non-crystalline zirconium hafnium aluminum yttrium oxide (Hf/(Zr+Hf+Al+Y) = 0.26, Al/(Zr+Hf+Al+Y) = 0.23, Y/(Zr+Hf+Al+Y) = 0.15) by r2SCAN+rVV10 (remark: a learned potential made the glass) → harmonic heat capacity (100 K) 0.157 J/(g K), harmonic heat capacity (150 K) 0.245 J/(g K), harmonic heat capacity (200 K) 0.315 J/(g K), harmonic heat capacity (250 K) 0.368 J/(g K), harmonic heat capacity (300 K) 0.407 J/(g K), harmonic heat capacity (400 K) 0.457 J/(g K)
Fe2Ti3Nb(PO4)6 (P1, no. 1) by r2SCAN+U → elastic constant (C11) 167 GPa, elastic constant (C12) 124 GPa, elastic constant (C13) 111 GPa, elastic constant (C22) 187 GPa, elastic constant (C23) 109 GPa, elastic constant (C33) 207 GPa
AuPS2 (Pm, no. 6), (100) in-plane biaxial strain of +1% by HSE06+D3 → lowest optical phonon at the zone centre (negative if imaginary) 106.2 cm⁻¹
pyroxene SrCoGe2O6 by r2SCAN+U → highest phonon frequency 877 cm-1, highest longitudinal phonon frequency at gamma 852 cm-1, mean phonon frequency 367 cm-1, Debye temperature of the mean phonon frequency 705 K, widest phonon gap 159 cm-1, zero point energy 68.3 meV/atom
Hf2TaInC2 (P63/mmc, no. 194) by DFT-r2SCAN → shear modulus 121 GPa, Young's modulus 295 GPa, Poisson ratio 0.22, density 12.3 g/cm³, hydrostatic bulk modulus 173 GPa, universal anisotropy index 0.05
AgZn2WO6 (C2/m, no. 12) by DFT-r2SCAN → volume 12 Å³/atom
non-crystalline tin gallium oxide (Ga/(Sn+Ga) = 0.32) by DFT-r2SCAN (remark: a learned potential made the glass) → static dielectric constant 13.277
Fe3NiRh12 (P4/mmm, no. 123) by r2SCAN with spin–orbit coupling → spin magnetisation 0.38 T
C13H10N4O5 (C2) by HSE06+D3 → computed band gap 3.0 eV
Ag2ScF6 (Pnnm) by DFT-r2SCAN → bulk over shear modulus 3.58, longitudinal sound speed 3.26 km/s, transverse sound speed 1.47 km/s, mean sound speed 1.66 km/s, Debye temperature 195 K, minimum lattice thermal conductivity 0.54 W/(m K)
VPtSi (P63/mmc, no. 194) by DFT-HSE06 → volume 14 Å³/atom
Ba2MgUO6 (Fm-3m), neutral U vacancy, U-rich by DFT-r2SCAN → formation energy 19.0 eV